Task: estimate the r2SCAN+rVV10 result for UBr2F2 (space group C2/m).
Answer: m*h,b 14 m0 and hole band mass in a direction inclined at 2° to [100] 44 m0

Q: What does r2SCAN give for Ca2PtZn (space group Amm2)?
A: The mean atomic volume is 24.4 Å^3/atom.

Q: What does r2SCAN+rVV10 give for TlK3I4 (space group I4/mmm)?
A: The density of states effective mass for electrons is 0.80 m0, the effective density of states in the conduction band at 300 K is 1.8e+19 cm⁻³, the ΔE to next CB is 0.06 eV, the effective mass of holes is 0.57 m0, the density-of-states mass md* for holes is 1.7 m0 and the valence band effective density of states Nv at 300 K is 5.3e+19 cm⁻³.

Q: What does r2SCAN give for Hf2CrGe2 (space group P4/mbm)?
A: The abs(m_spin) on Cr (SOC) is 2.78 Bohr magnetons.